DFT (LDA) run on trigonal NbCrN₂ [P3m1, #156] (remark: another spin order may be lower) finished: total spin moment = 1.28 μB per formula unit
r²SCAN+rVV10 run on monoclinic PtIn₇As₈S₃₂ [C2, #5] (remark: the magnetic order is undecided) finished: net moment = 1.00 μB/formula unit
DFT-HSE06 run on tetragonal SnGe₇ [I-42m, #121] finished: total spin moment per formula unit = 0.00 μB
MS2 run on Pd9GaSn2 [I4mm] finished: total spin moment = 0.00 μB/formula unit
DFT (LDA) run on CoPt2Pd [P-1] (remark: another spin order may be lower) finished: net moment = 2.73 μB/formula unit
DFT-r2SCAN run on Mo5Ir3 [Amm2] finished: net magnetic moment = 0.00 μB per formula unit
DFT-PBEsol run on Sc16MnAl47 [I4/mmm] finished: total magnetic moment per formula unit = 0.00 μB
r²SCANh run on tetragonal Ni₃P finished: total spin moment = 0.00 μB per formula unit
DFT-HSE06 run on Sr2MgWO6 [I4/m] finished: total magnetic moment per formula unit = 0.00 μB
DFT-r2SCAN run on triclinic Ir₇MoN₁₆ [P1, #1] (remark: the magnetic order is undecided) finished: total magnetic moment per formula unit = 1.05 μ_B
r²SCAN+U run on Sr7W16SbO48 [P1] (remark: the magnetic order is undecided) finished: net magnetic moment = 17.00 μB per formula unit
r²SCAN+rVV10 run on hexagonal Zn₂Sb₂S₅ [P6₃/mmc, #194] finished: net magnetic moment = 0.00 μB/formula unit